Computed values

1. high-temperature monoclinic bismuth orthophosphate, Pb on the Bi site (Pb(Bi)): r²SCAN with HSE06 band edges transition level above valence band (0/-1) 1.34 eV, transition level below conduction band (0/-1) 3.94 eV
2. AuO (P21/c), gap: own, wavelength: 193, period: 100, width: 30, height: 150: r²SCAN, with independent particles film's refractive index n at 193 nm 2.10, film's extinction coefficient k at 193 nm 1.47